First-principles data

Calculations on Hf<sub>3</sub>Sc [P6<sub>3</sub>/mmc] with r2SCAN meta-GGA yield an energy of formation of 0.01 eV per atom. With DFT (PBEsol), we obtain for Rh<sub>3</sub>TiZr<sub>2</sub> [Immm] an energy of formation of -0.82 eV per atom.